First-principles data

| Compound | Symmetry | Case | Method | Remark | Result |
|---|---|---|---|---|---|
| HfSSe | P3m1 | (0001) in-plane biaxial strain of -2.4% | rVV10 | - | wavenumber of the lowest-lying optical phonon at the Brillouin zone centre (negative if imaginary) 18.88 cm-1 |
| Ca₄FeMg₃O₂₄Si₈ | P1 | - | r²SCAN+U | - | bulk modulus B 115 GPa |
| C₂GaMn₃ | P6₃/mmc | - | r2SCAN | - | per-atom electron population of the occupied Mn(3d) states 5.6; normalized first moment of the occupied Mn 3d projected density of states about EF -3.05 eV; per-atom electron population of the occupied Ga(4s) states 1.2; normalized first moment of the occupied Ga 4s projected density of states about EF -6.72 eV; per-atom electron population of the occupied Ga(4p) states 2.3; normalized first moment of the occupied Ga 4p projected density of states about EF -3.77 eV |
| BiBr₆InNa₂ | R3 | - | r²SCAN+rVV10 shifted to the HSE06 gap | - | n(0) 2.09; ε_inf 4.38; refractive index at 589 nm 2.24; Δn(λ → ∞) 0.005; birefringence Δn at 589 nm 0.011; Abbe's number 8.3 |
| RbH2I3O9 | P1 | (10-1) surface | r²SCAN+rVV10 | - | surface formation energy 0.41 J/m^2 |
| B₇MnNb₃ | Cmcm | - | r2SCAN | - | ħω_p 2.95 eV; root-mean-square Fermi velocity 3.32 ×10⁵ m/s; ρ·λ 20.4 ×10⁻¹⁶ Ω m²; ħω_p,min 2.46 eV; ωp,max 3.52 eV; ρ0λ along the best axis 14.2 ×10⁻¹⁶ Ω m² |
| triclinic tungsten(VI) oxide | P-1 | interstitial Cu (Cuᵢ) | HSE06 | further charges may be stable | (3+/2+) level relative to the valence band maximum 0.18 eV; (3+/2+) level's depth below the conduction band minimum 2.79 eV; (2+/1+) level relative to the valence band maximum 2.22 eV; (2+/1+) level's depth below the conduction band minimum 0.75 eV |
| CdMg₂O₃ | P-3m1 | - | rSCAN | - | calculated band gap 2.73 eV |
| ordered K₀.₅Na₀.₅CdBi | P-3m1 | - | r2SCAN | - | density of electronic states g(E) within roughly 0.4 eV on either side of the Fermi level 0.096 states/eV per atom |
| Ba2ZrTe4 | P21/m | - | HSE06 | - | calculated Eg^dir 1.97 eV; calculated electronic band gap Eg with SOC included 1.89 eV; calculated lowest direct bandgap including spin-orbit interaction 1.89 eV |
| α-stannous oxide | P4/nmm | vacancy on the O sublattice complexed with Ga on the Sn site (V_O–Ga_Sn) | r2SCAN | - | pair binding energy for Ga_Sn¹⁻ + V_O²⁺ → (Ga_Sn-V_O)¹⁺ (positive means attraction) 0.72 eV; pair binding energy for Ga_Sn¹⁻ + V_O⁰ → (Ga_Sn-V_O)¹⁻ (positive means attraction) 0.18 eV |
| HfS₃SnTe | P3m1 | - | rVV10 | - | wavenumber of the lowest-lying optical phonon at the Brillouin zone centre (negative if imaginary) 15.45 cm-1 |
| L12 Pt₃Ti | Pm-3m | electrons as charge carriers | r²SCAN+SOC | The undoped crystal's own electrons and holes change the coefficient by 10 μV/K or more up to 10²¹ per cm³ at 300 K, up to 10²¹ at 600 K and up to 10²¹ at 900 K, and the second set's often at heavier doping and lower temperature too. Those values hang on the overlap, and on giving electrons and holes the same relaxation time. HSE06 gives these bands no gap | (S²σ/τ)_max at T = 300 K 4.7 ×10¹⁰ W/(m K² s); (S²σ/τ)_max at T = 600 K 13 ×10¹⁰ W/(m K² s); (S²σ/τ)_max at T = 900 K 14 ×10¹⁰ W/(m K² s) |
| Pd₆SnTi₃ | P-1 | - | r2SCAN | - | magnetization M 0.00 μB per atom |
| InRh₇ | Fm-3m | - | r2SCAN | - | minimum Rh–In interatomic distance 2.73 angstrom; shortest Rh–Rh distance 2.73 angstrom |
| CuFe₄Zr | F-43m | - | r²SCAN+SOC | - | mL(Zr) with spins along the a direction -0.015 μB; mL(Fe) with spins along the a direction 0.036 μB; mL(Cu) with spins along the a direction 0.014 μB |